According to r2SCANh, Sr24Ti7GeO40 (I-4m2, tetragonal) has a volume of the unit cell (Z = 2) of 2163 Å³.
According to LDA, AgAlSiS4 (I-4, tetragonal) has a unit cell volume of 287.5 Å³ and a number of atoms in the cell of 14.